crystal & space group & system & theory & remark & result \\
\hline
Ba2MgAs2 & Cmc21 & interstitial As, in the growth that favours it most & r2SCAN+rVV10 with HSE06 band edges & - & formation energy with Fermi level in mid gap 1.61 eV \\
Cd2 Ga1 Mg6 & P-62m, #189 & - & r²SCAN & - & interband ε2 (3 eV) 6.7; interband ε2 (5 eV) 1.3 \\
Y6Sb3PSe2 & C2/m & - & r2SCAN+rVV10 & - & resistivity times mean free path along worst axis 27.2 ×10⁻¹⁶ Ω m² \\
Mg/InAlP2 (001) & - & - & r²SCAN & - & interface energy -0.11 J/m² \\
Hf1 Mn2 W1 & Fm-3m, #225 & - & r²SCAN & - & electrons per atom (filled shells, Hf 5d) 3.2; band centre from the Fermi level (filled shells, Hf 5d) -2.93 eV; electrons per atom (filled shells, W 5d) 4.9; band centre from the Fermi level (filled shells, W 5d) -3.09 eV; electrons per atom (filled shells, Mn 3d) 6.0; band centre from the Fermi level (filled shells, Mn 3d) -2.00 eV \\
Ga1 Pd6 Sb1 & P4/mmm, #123 & - & r²SCAN & - & nearest neighbours (Pd–Ga) 2.75 Å; nearest neighbours (Pd–Pd) 2.75 Å; nearest neighbours (Pd–Sb) 2.80 Å \\
Co4 Hf4 Si7 & I4/mmm, #139 & - & r²SCAN & - & bulk modulus 198 GPa \\
aluminum thiophosphate & P-42c, #112 & S-on-Al antisite (S(Al)) & r2SCAN+rVV10 with HSE06 band edges & - & zero phonon line (electron capture at charge 0) 2.22 eV; relaxation energy (electron capture at charge 0) 0.32 eV; mean phonon energy (electron capture at charge 0) 48 meV; lower bound on the Huang Rhys factor (electron capture at charge 0) 6.6; classical barrier to nonradiative capture (electron capture at charge 0) 2.86 eV; emission peak if radiative (electron capture at charge 0) 1.90 eV \\
Cl9 Cs3 In1 V2 & C2/m, #12 & - & r2SCAN+U+rVV10 & - & quadrupole coupling size (V) 4.61 MHz; highest NQR line (V) 0.984 MHz \\
Al9 Co2 Y1 & P6/mmm, #191 & - & r²SCAN & - & interband ε2 (3 eV) 19; interband ε2 (5 eV) 8.4 \\
Pd5 Sc4 Zn1 & P4/mmm, #123 & - & r²SCAN & - & interband ε2 (3 eV) 5.1; interband ε2 (5 eV) 13 \\
F6 Li1 Nb1 Rb1 & P-31c, #163 & - & r²SCAN & - & energy above hull 43 meV/atom; cohesive energy 4.80 eV/atom; density 3.27 g/cm³ \\
C3H12InN & R3m, #160 & - & HSE06+BSE & - & binding energy of the lowest direct exciton 1.901 eV; energy of the lowest bright exciton 4.304 eV; refractive index at 589 nm with excitons 1.751 \\
amorphous BCNH (atomic ratio B:C:N:H = 48:8:39:5, density 3.013 g/cm³) & - & - & r2SCAN+rVV10 & a learned potential made the glass; the glass is under strong stress; this method failed its lab check; its conductivities tend to be low & Allen-Feldman thermal conductivity (600 K) 3.21 W/(m K) \\
In1 Sb1 Se1 & Cm, #8 & F atom occupying a Se lattice site (F(Se)), on the 2a site, fractional coordinates 0.89, 0, 0.22 & r2SCAN+rVV10 with HSE06 band edges & further charges may be stable & zero phonon line (hole capture at charge -1) 0.96 eV; relaxation energy (hole capture at charge -1) 0.32 eV; mean phonon energy (hole capture at charge -1) 16 meV; lower bound on the Huang Rhys factor (hole capture at charge -1) 20.0; classical barrier to nonradiative capture (hole capture at charge -1) 0.31 eV; emission peak if radiative (hole capture at charge -1) 0.64 eV \\
CdCl2-type nickel(II) chloride & - & - & BEEF-vdW & in its own antiferromagnetic order & net moment 0.00 μB per atom \\
At3 K1 Rb2 & P-3m1, #164 & - & r2SCAN+rVV10 & - & energy of formation -1.51 eV per atom \\
Al5 Co1 Ni4 & P4/mmm, #123 & - & r²SCAN & - & electrons per atom (filled shells, Co 3d) 8.1; band centre from the Fermi level (filled shells, Co 3d) -1.93 eV; electrons per atom (filled shells, Ni 3d) 9.0; band centre from the Fermi level (filled shells, Ni 3d) -2.42 eV; electrons per atom (filled shells, Al 3p) 2.4; band centre from the Fermi level (filled shells, Al 3p) -4.53 eV \\
As2 Co3 Pd1 & P4mm, #99 & double counting: fixed, bands: r2scan, kelvin: 300 & r2SCAN+DMFT at 300 K with a fixed double counting, paramagnetic & - & paramagnet's gap by DMFT 0.0 eV; paramagnet's largest lasting local moment along one axis by DMFT 0.52 μB; largest instantaneous local moment along one axis by DMFT 1.53 μB \\
MgAg2Zn3 & P6/mmm & - & HSE & - & density of states within about 0.2 eV of the Fermi level 0.248 states/eV per atom \\
Au2 Ca2 Zn1 & - & (100)-cut slab, ~11 Å thick, indexed on the ordered crystal's axes, outermost Ca replaced by Y & GGA-PBEsol & - & theoretical band gap 0.00 eV \\
YSc4Rh2 & P21/m & - & r²SCAN & - & Curie temperature 12 K; mean field temperature 15 K; Curie Weiss temperature 15 K; magnon bandwidth 64 meV \\
lanthanum magnesium titanate & P21/c, #14 & r2SCAN-optimized structure & LC-ωPBE & - & theoretical least direct gap 10.37 eV \\
Ba3GeS5 & Pnma & at 300 K & r2SCAN+rVV10 & - & median free path (heat carriers) 24 nm; median speed (heat carriers) 2.0 km/s; median lifetime (heat carriers) 11 ps \\
Mg6 O8 Zr1 & Fm-3m, #225 & - & r²SCAN & - & electrons per atom (filled shells, Zr 4d) 1.9; band centre from the valence band top (filled shells, Zr 4d) -3.20 eV; electrons per atom (filled shells, O 2p) 5.3; band centre from the valence band top (filled shells, O 2p) -1.88 eV \\
H2SO4 & P21/c & - & r2SCAN+rVV10 & - & mean Bader basin volume (H) 1.4 Å³; mean Bader basin volume (S) 3.6 Å³; mean Bader basin volume (O) 15.6 Å³ \\
ThZr2Fe9 & R-3m & - & r²SCAN & - & theoretical band gap 0.00 eV \\
amorphous Si76Te24 oxide & - & - & r2SCAN+rVV10 & a learned potential made the glass & density 3.076 g/cm³; Young's modulus 54.636 GPa; mean coordination of the cations 3.960; mean bond length 1.699 Å; formation energy -2.503 eV/atom \\
Mo2 S1 Se3 & P3m1, #156 & - & r2SCAN+rVV10 & - & energy of formation -0.81 eV per atom \\
MnSnGeO6 & P42nm & - & r2SCAN+U & - & elastic constant (C11) 298 GPa; elastic constant (C12) 198 GPa; elastic constant (C13) 153 GPa; elastic constant (C33) 501 GPa; elastic constant (C44) 129 GPa; elastic constant (C66) 228 GPa \\
Cu2 Ga1 Y2 & C2/c, #15 & - & r²SCAN & - & absorption of a small sphere in water (400 to 700 nm) 26 μm²/μm³; absorption of a small sphere in water (700 to 1350 nm) 4.4 μm²/μm³ \\
Mg1 O2 Zn1 & Pmc21, #26 & - & r²SCAN & - & powder d 2.55 pm/V; largest d with pump and harmonic polarised alike 5.85 pm/V; Miller ratio 0.187 pm/V \\